Simulation summary

We ran r2SCAN meta-GGA on BaGaNO [Pca2_1] and found that its C11 is 169 GPa, its C12 is 46.7 GPa, its C13 is 76.7 GPa, its C22 is 151 GPa, its C23 is 38.9 GPa and its C33 is 225 GPa.

We ran r²SCAN+U on Fe3NiO24P6V2 [P1] and found that its C44 is 45.3 GPa, its C55 is 42.9 GPa, its C66 is 52.9 GPa, its C14 is 9.3 GPa, its C15 is 0.9 GPa and its C16 is -1.6 GPa.

When Co4Ni7Pt [P-1] is calculated with r2SCAN meta-GGA, the C24 is 0.0 GPa, the C25 is 39.9 GPa, the C26 is 0.4 GPa, the C34 is -0.7 GPa, the C35 is 9.2 GPa and the C36 is 1.6 GPa.

When Gd2Ru3Ge5 [Ibam] is calculated with r2SCAN meta-GGA, the C11 is 265 GPa, the C12 is 96.6 GPa, the C13 is 82.9 GPa, the C22 is 263 GPa, the C23 is 101 GPa and the C33 is 234 GPa.

When AlAu4Cu5 [P-1] is calculated with r2SCAN meta-GGA, the C44 is 41.5 GPa, the C55 is 41.9 GPa, the C66 is 32.2 GPa, the C14 is 15.0 GPa, the C15 is 11.6 GPa and the C16 is -13.5 GPa.

When O6Os2Rb β-pyrochlore is calculated with r2SCAN meta-GGA, the C11 is 234 GPa, the C12 is 87.8 GPa and the C44 is 94.0 GPa.

We ran r2SCAN meta-GGA on AlCaF5 [Immm] and found that its C44 is 14.9 GPa, its C55 is 14.3 GPa and its C66 is 64.5 GPa.

We ran r2SCAN meta-GGA on Ag4AlZn2 [Cmmm] and found that its C44 is 42.5 GPa, its C55 is 41.2 GPa and its C66 is 51.4 GPa.

When Ru3Ta [Imm2] is calculated with r2SCAN meta-GGA, the C11 is 467 GPa, the C12 is 174 GPa, the C13 is 216 GPa, the C22 is 552 GPa, the C23 is 191 GPa and the C33 is 494 GPa.

We ran r2SCAN meta-GGA on Cu5Ga2Sc [P4/mmm] and found that its C11 is 224 GPa, its C12 is 42.1 GPa, its C13 is 111 GPa, its C33 is 154 GPa, its C44 is 81.5 GPa and its C66 is 18.9 GPa.

We ran r2SCAN meta-GGA on Ni3Sn-type La3Al [P63/mmc] and found that its C11 is 61.0 GPa, its C12 is 28.4 GPa, its C13 is 24.2 GPa, its C33 is 73.9 GPa and its C44 is 23.4 GPa.

We ran r²SCAN+rVV10 on SSe2 [P1] and found that its C45 is 0.0 GPa, its C46 is 0.1 GPa and its C56 is -0.1 GPa.

When FePS [Pmn2_1] is calculated with r2SCAN meta-GGA, the C11 is 217 GPa, the C12 is 33.9 GPa, the C13 is 114 GPa, the C22 is 419 GPa, the C23 is 60.7 GPa and the C33 is 345 GPa.

When MgO8Ti4 [F-43m] is calculated with r²SCAN+U, the C11 is 189 GPa, the C12 is 96.6 GPa and the C44 is 78.4 GPa.

When SnSr [Cmcm] is calculated with r2SCAN meta-GGA, the C11 is 69.1 GPa, the C12 is 18.0 GPa, the C13 is 21.3 GPa, the C22 is 66.7 GPa, the C23 is 20.9 GPa and the C33 is 68.2 GPa.

We ran r2SCAN meta-GGA on Cu3PdSr4 [Pmm2] and found that its C44 is 21.8 GPa, its C55 is 21.4 GPa and its C66 is 19.9 GPa.

When PtSi2 [Pnnm] is calculated with r2SCAN meta-GGA, the C44 is 37.1 GPa, the C55 is 118 GPa and the C66 is 111 GPa.

When Al2Ba5Ga3Sn [P-6m2] is calculated with r2SCAN meta-GGA, the C11 is 59.8 GPa, the C12 is 13.8 GPa, the C13 is 15.1 GPa, the C33 is 63.4 GPa and the C44 is 16.8 GPa.

We ran r²SCAN+U and HSE06 on Cr3NiO16P4 [Pm] and found that its C46 is 1.0 GPa.

We ran r²SCAN+rVV10 on As2La6Sb3Te [C2/m] and found that its C46 is -9.8 GPa.

When GeIrZr [Pnma] is calculated with r2SCAN meta-GGA, the C11 is 299 GPa, the C12 is 132 GPa, the C13 is 132 GPa, the C22 is 306 GPa, the C23 is 161 GPa and the C33 is 353 GPa.

When Co4NbRh [F-43m] is calculated with r2SCAN meta-GGA, the C11 is 322 GPa, the C12 is 175 GPa and the C44 is 87.9 GPa.

When MnO12P3Ti2 [R-3c] is calculated with r²SCAN+U, the C11 is 242 GPa, the C12 is 111 GPa, the C13 is 94.0 GPa, the C33 is 200 GPa, the C44 is 58.5 GPa and the C14 is -3.8 GPa.

We ran r2SCAN meta-GGA on Cu5Mg [P-62m] and found that its C11 is 159 GPa, its C12 is 84.5 GPa, its C13 is 80.8 GPa, its C33 is 239 GPa and its C44 is 38.6 GPa.

When B3Li5Na4O9 [C2/c] is calculated with r2SCAN meta-GGA, the C46 is -0.1 GPa.

When O12TaTi5 [C2/m] is calculated with r²SCAN+U, the C11 is 425 GPa, the C12 is 91.2 GPa, the C13 is 191 GPa, the C22 is 476 GPa, the C23 is 106 GPa and the C33 is 425 GPa.

When AlHf3Zr2 [Cmmm] is calculated with r2SCAN meta-GGA, the C11 is 150 GPa, the C12 is 84.7 GPa, the C13 is 79.9 GPa, the C22 is 147 GPa, the C23 is 84.8 GPa and the C33 is 142 GPa.

When Ge2IrLa4 [C2/m] is calculated with r2SCAN meta-GGA, the C44 is 31.3 GPa, the C55 is 26.5 GPa, the C66 is 29.9 GPa, the C15 is 3.7 GPa, the C25 is -9.9 GPa and the C35 is -1.2 GPa.

When MnAlB [C2/m] is calculated with r2SCAN meta-GGA, the C46 is -12.2 GPa.

When VMoSi4 [C2/m] is calculated with r2SCAN meta-GGA, the C46 is 6.0 GPa.

When Cu3Ru6Sb8 [P-3m1] is calculated with r2SCAN meta-GGA, the C11 is 244 GPa, the C12 is 82.6 GPa, the C13 is 95.7 GPa, the C33 is 233 GPa, the C44 is 80.6 GPa and the C14 is 1.3 GPa.

When MgAl(HPO4)(PO4)·2H2O [P2_1] is calculated with r2SCAN meta-GGA, the C46 is -1.8 GPa.